V6SiC3 (P2_1/m, monoclinic) / r2SCAN / states at the Fermi level per eV per atom of its element (V 3d): 0.82 / states at the Fermi level per eV per atom of its element (Si 3p): 0.11 / states at the Fermi level per eV per atom of its element (C 2p): 0.066
SrIrZn2 (R3m, rhombohedral) / r2SCAN / states at the Fermi level per eV per atom of its element (Sr 4d): 0.44 / states at the Fermi level per eV per atom of its element (Ir 5d): 0.54 / states at the Fermi level per eV per atom of its element (Zn 3d): 0.014